Simulation summary

TiNi6Ga in P4/mmm
functional: DFT-r2SCAN
volume: 11 Å³/atom

CaAgF5 in P-1
functional: DFT-HSE06
volume: 17 Å³/atom